MnV2Ti (space group Fm-3m, #225)
functional: HISS
cell volume V: 203.3 Å³
number of atoms in the cell: 16
volume per atom: 12.71 Å³

C10H10Br4N2Pt (space group C2/m, #12)
functional: PET-MAD-S 1.6+D3(BJ) (machine-learned potential)
cell volume V (Z = 2): 667.0 Å³
volume per atom: 12.35 Å³

ordered GeS0.25Se0.5Te0.25 (space group P4mm, #99)
functional: GGA-PBEsol
cell volume V: 179.6 Å³
number of atoms in the cell: 8

Pb2CaCl6 (space group I4/mmm)
functional: r²SCAN
cell volume V (Z = 2): 525.2 Å³
volume per atom: 29.18 Å³

NbHfC2 (space group P-6m2, #187)
functional: rMS-RPBEl
cell volume V (4 atoms): 55.54 Å³

Ga2ZnGeP4 (space group I-42m, #121)
functional: r²SCAN
cell volume V (32 atoms): 641.9 Å³
volume per atom: 20.06 Å³

rock-salt ScAs (space group Fm-3m)
functional: r²SCAN
cell volume V: 164.6 Å³
number of formula units Z: 4

YbBiO2 (space group R-3m)
functional: MACE-MPA-0 (machine-learned potential)
cell volume V (hexagonal axes): 218.5 Å³
number of atoms in the cell: 12